When TlCrSe2O8 [C2/m, #12] is calculated with PBE+U, the cell volume is 394.6 Å³, the number of formula units Z is 2 and the volume per atom is 16.44 Å³.